Simulation summary

Formula	Symmetry	Case	Theory	Result
Au2Nb3	I4/mmm	silicon dopant on a niobium site (next to 5 Au and 9 Nb), 3.7% Si	vdW-DF-cx	electronic density of states near the Fermi level (within about 0.4 eV) 0.657 states/eV per atom
Co6Ge2Sc3U	P3m1	+3% biaxial strain in the (0001) plane, other dimensions held	HISS	electronic density of states near the Fermi level (within about 0.4 eV) 0.458 states/eV per atom; strain-induced change in total energy 21.09 meV atom⁻¹; ⟨σ∥⟩ (tension positive) 8.278 GPa